Simulation summary

rutile SnO2 [P42/mnm]
functional: PBE
unit cell volume: 75.70 Å³
number of atoms in the cell: 6

GdNi5H3 [P31m]
functional: r²SCAN
unit cell volume: 90.36 Å³
number of formula units Z: 1
volume per atom: 10.04 Å³

LiHS [Pmc21]
functional: PBEsol
unit cell volume (Z = 4): 182.2 Å³

Zn3GaAl [P63mc]
functional: r²SCAN
unit cell volume (10 atoms): 153.1 Å³

Zr3MoPd2Si3 [Amm2]
functional: PET-OMat-S (machine-learned potential)
unit cell volume (Z = 2): 301.1 Å³

Ga11Ti2V11O48 [P1]
functional: r²SCAN
unit cell volume (72 atoms): 703.4 Å³
volume per atom: 9.770 Å³

BaSr3AsSe2I [Pm]
functional: HSE06
unit cell volume (8 atoms): 276.0 Å³
volume per atom: 34.50 Å³

W3Se4STe [Cm]
functional: PET-OMat-S+D3(BJ) (machine-learned potential)
unit cell volume: 367.0 Å³
number of atoms in the cell: 18
volume per atom: 20.39 Å³

ZrAg4 [C2/m]
functional: PBEsol
remark: doubtful: it relaxed to a cell whose proportions differ from the given one's by over 8%
unit cell volume (Z = 2): 175.2 Å³
volume per atom: 17.52 Å³

Co2NiSi6 [P-3m1]
functional: MACE-MPA-0 (machine-learned potential)
unit cell volume: 117.7 Å³
number of atoms in the cell: 9

In4AlAs2Sb3 [R3m]
functional: PBEsol
unit cell volume (hexagonal axes): 926.9 Å³
number of atoms in the cell: 30

MgZnTi2O6 [R3]
functional: HSE06
unit cell volume (hexagonal axes): 307.5 Å³
number of atoms in the cell: 30

Ag3Zn3In [P63/m]
functional: MACE-MPA-0 (machine-learned potential)
unit cell volume (14 atoms): 241.5 Å³

Ti6CuAlGa [P-6]
functional: HSE12
unit cell volume: 144.1 Å³
number of atoms in the cell: 9

Rb2HgU3Se8 [P1]
functional: r²SCAN+rVV10
unit cell volume (Z = 1): 483.8 Å³

SnSi4C5 [P3m1]
functional: PBE
unit cell volume: 116.1 Å³
number of formula units Z: 1

Pd2PtC2 [C2]
functional: HSE06
unit cell volume: 246.5 Å³
number of atoms in the cell: 20

Cd8S3SeTe4 [P3m1]
functional: r²SCAN
unit cell volume (16 atoms): 489.1 Å³

PbSnS2 [R-3m]
functional: PBEsol
unit cell volume (hexagonal axes): 295.5 Å³
number of formula units Z: 3

In7P4As3 [R3m]
functional: GFN1-xTB (tight binding)
unit cell volume (hexagonal axes, 42 atoms): 1141 Å³
volume per atom: 27.16 Å³

Ti2Ga [P63/mmc]
functional: BEEF-vdW
unit cell volume: 97.32 Å³
number of formula units Z: 2

B2 MgY [Pm-3m]
functional: r²SCAN
unit cell volume: 55.53 Å³
number of formula units Z: 1
volume per atom: 27.77 Å³

MgMn2Te3 [P-3m1]
functional: SevenNet-l3i5 (machine-learned potential)
unit cell volume (Z = 2): 302.4 Å³

TiRuFe2O6 [R3]
functional: PBEsol
unit cell volume (hexagonal axes): 302.6 Å³
number of formula units Z: 3

VSSe [P63mc]
functional: PBE+D3(BJ)
unit cell volume (Z = 2): 106.9 Å³

Au2PdAg [F-43m]
functional: PBE
unit cell volume (16 atoms): 276.5 Å³

KEuGe2O6 [P4/mmm]
functional: r²SCAN
unit cell volume (10 atoms): 107.8 Å³

Sc3As2S [P-3m1]
functional: PBEsol
unit cell volume (6 atoms): 113.4 Å³

Zr3Ti2Ir3 [P63/mcm]
functional: r²SCAN
unit cell volume: 285.4 Å³
number of formula units Z: 2

chalcopyrite-type ZnGeP2
functional: AM05
unit cell volume (Z = 4): 316.5 Å³

Fe [Fm-3m]
functional: PBEsol
unit cell volume: 40.19 Å³
number of atoms in the cell: 4

TeSe [P4/mmm]
functional: PET-MAD-S 1.6 (machine-learned potential)
unit cell volume: 54.86 Å³
number of formula units Z: 1